PBEsol predicts that WCo2Ag (No. 123) has a Debye temperature from elastic constants of 309.5 K.